| formula | space group | case | experiment | method | remark | result |
|---|---|---|---|---|---|---|
| Lu₂HfIr₃ | P4/mmm, tetragonal | - | - | r²SCAN | - | spectral width of the hyperbolic regime 0.00 eV; mean imaginary dielectric constant ε₂ due to interband transitions at wavelengths of 800 to 2500 nm 35 |
| huntite-type TbCr₃(BO₃)₄ | - | - | - | r²SCAN+U | - | minimum boron–oxygen bond distance d_min 1.37 Å; minimum chromium–oxygen bond distance d_min 1.96 Å; minimum terbium–oxygen bond distance d_min 2.34 Å |
| Mn₃Sn₂ | Pnma, orthorhombic | - | - | r²SCAN | - | D(E_F) with spin-orbit interaction 0.61 per eV per atom |
| CaAl₉ZrO₁₅(BO₃) | P6₃/m, hexagonal | - | - | r²SCAN shifted to the HSE06 gap | - | direct absorption edge (α = 1 μm⁻¹) 6.75 eV; calculated offset of the absorption onset above the band gap 0.07 eV; direct absorption edge (α = 10 μm⁻¹) 7.29 eV; direct contribution to the absorption coefficient at 589 nm 0.00 per μm; ideal solar cell efficiency for a 0.5 μm thick absorber with direct absorption only 0.0 % |
| Fr₂KAs | P6₃/mmc, hexagonal | - | - | r²SCAN+rVV10 shifted to the HSE06 gap | - | ordinary refractive index at 589 nm 0.97; refractive index n_c at 589 nm 1.56 |
| Ag₂AuSbS₄ | Pmn2₁, orthorhombic | - | - | r²SCAN | - | effective mass of holes in the a direction 0.54 m_0; c-axis hole effective mass 1.6 m_0; m*_h,b 14 m_0 |
| SrMnPtO6 | P312 | - | - | r²SCAN | - | T_ord (mean field) 568 K; Θ_CW -531 K; maximum spin-wave velocity 15 km/s; velocity of the slowest spin waves 2.7 km/s |
| Lu₅YO₉ | P31m, trigonal | - | - | WC | doubtful: it includes the strain energy of another functional's geometry | formation energy per atom -3.76 eV atom⁻¹ |
| V2B | I4/mcm | (001) surface | - | r²SCAN | - | E_surf 3.45 J m⁻² |
| NbSn₂ | P6₄22, hexagonal | - | - | TM | doubtful: it includes the strain energy of another functional's geometry | formation energy per atom -0.33 eV atom⁻¹ |
| NiSnTeO₆ | P-31c, trigonal | - | - | r²SCAN+U | - | hull distance 40 meV per atom; crystal density 6.72 g cm⁻³; ΔH_f (incl. SOC) -1.443 eV atom⁻¹ |
| Cu₂MnTi₃Se₈ | R-3m, rhombohedral | - | - | r²SCAN | - | formation energy per atom -1.01 eV atom⁻¹ |
| ordered GaP₀.₅As₀.₅ | Cm, monoclinic | - | - | AM05 | - | formation energy per atom -0.35 eV atom⁻¹ |
| Pd₃PtAl₃Si | R3, rhombohedral | - | - | r²SCAN | - | real part of the dielectric constant at a wavelength of 633 nm 3.5; imaginary part of the dielectric function at 633 nm 19 |
| Fe₅Co₃ | Im-3m, cubic | - | - | r²SCAN | - | Fe 3d projected DOS at the Fermi level (states/eV per Fe atom) 0.18; Co 3d projected DOS at the Fermi level (states/eV per Co atom) 0.15 |
| wurtzite gallium nitride | P6₃mc, hexagonal | Gaᵢ, growth conditions giving the lowest defect formation energy | - | r²SCAN with HSE06 band edges | further charges may be stable | defect formation energy at the valence band maximum (q = +2) 3.10 eV; defect formation energy at the valence band maximum (q = +1) 5.40 eV |
| Dy₂Ni₁₂As₇ | P-6, hexagonal | - | - | r²SCAN | metallic, and in good metals electrons carry most of the heat | bulk-to-shear modulus ratio 3.00; speed of sound (longitudinal) 5.06 km/s; shear wave velocity 2.43 km/s; mean sound speed 2.73 km/s; Debye temperature T_D 341 K; κ_ph,min 0.97 W m-1 K-1 |
| zinc-blende gallium antimonide | - | Ga_Sb-Zn_Ga complex | - | HSE06 | shallow levels aren't counted | upper limit of the stable charge-state range -1 e; most negative thermodynamically stable charge state -2 e |
| olivine lithium magnesium phosphate | - | 300 K | - | r²SCAN | - | cutoff frequency for 50% of the phonon heat transport 99 cm⁻¹; cutoff frequency for 90% of the phonon heat transport 194 cm⁻¹ |
| Y3PdAl5 | P-62m | - | - | r²SCAN | - | wavelength of the dip in R(λ) 400 nm; dip reflectivity R_dip 46 % |
| NbIrCo₄ | F-43m, cubic | - | - | LDA | - | total magnetic moment per atom 0.89 μB per atom |
| ordered Mg₀.₅Cd₀.₅Se₀.₅Te₀.₅ | R3m, rhombohedral | 1 GPa | - | HSE06 | - | calculated lowest direct bandgap 1.843 eV |
| YSiF₇ | P2₁, monoclinic | - | - | r²SCAN | - | elastic modulus c44 41.2 GPa; elastic modulus c55 40.7 GPa; elastic modulus c66 88.2 GPa; elastic modulus c15 11.6 GPa; elastic modulus c25 15.5 GPa; elastic modulus c35 -5.4 GPa |
| KInW₂O₈ (potassium indium tungstate) | P-3m1, trigonal | - | - | r²SCAN | - | total magnetic moment per atom 0.00 μB per atom |
| MgMo₂O₇ (magnesium dimolybdate) | P2₁/c, monoclinic | V_Mg×, magnesium chemical potential at its upper limit | - | r²SCAN | - | change in net magnetic moment 0.0 Bohr magnetons |
| Li2AgSb | Amm2 | on the lattice of In2AgSb | - | PBEsol | - | average distance from each atom to its closest neighbor 2.781 Å; mean distance between the Li site and its first-shell neighbors 3.222 Å |
| Ba(N3)2 | P21/m | - | formation enthalpy = -22.3 kJ/mol (monoclinic, 298 K) | r²SCAN0 | - | formation energy per atom -0.16 eV atom⁻¹ |
| Ni-diopside (CaNiSi₂O₆) | - | - | - | r²SCAN | - | crystal density 3.82 g cm⁻³; energy relative to competing phases -10 meV per atom; cohesion energy 6.10 eV atom⁻¹ |
| Ge(NH₂)₂F₂ | C2/m, monoclinic | - | - | r²SCAN+rVV10 | - | principal EFG component V_zz at the Ge site 9.53 ×10²¹ V/m²; asymmetry parameter η of the Ge EFG tensor 0.02; magnitude of e²qQ/h at the Ge site 45.2 MHz; highest nuclear quadrupole resonance frequency of germanium 7.53 MHz; principal EFG component V_zz at the N site -2.49 ×10²¹ V/m²; asymmetry parameter η of the N EFG tensor 0.95 |
| Ti₈C₅ | R-3m, rhombohedral | Zr_Ti (4-fold site), Zr doping level: 12.5% | - | r²SCAN | - | density of electronic states g(E) within roughly 0.4 eV on either side of the Fermi level 0.480 states/eV per atom |
| Y₂TeO₆ | P2₁2₁2₁, orthorhombic | (112) surface | - | r²SCAN | - | E_surf 1.22 J m⁻² |
| SrMg₂H₆ | P4/mmm, tetragonal | - | - | the RPA on a reaction (on r²SCAN's orbitals) | - | energy cost of H₂ loss within the random-phase approximation (RPA) 0.88 eV per molecule |